First-principles data

[G₀W₀@r2SCAN] cubic LiCa3Te4 (lithium calcium telluride) in Pm-3m: band narrowing at EF from r2SCAN to G0W0 = 1 %, occupied quasiparticle bandwidth from one-shot GW on r2SCAN = 3.52 eV, G0W0 quasiparticle weight at the Fermi level (r2SCAN starting point) = 0.58
[G₀W₀@r2SCAN] MgIn5S8 in R-3m: band narrowing at EF from r2SCAN to G0W0 = -8 %, occupied quasiparticle bandwidth from one-shot GW on r2SCAN = 1.56 eV, G0W0 quasiparticle weight at the Fermi level (r2SCAN starting point) = 0.681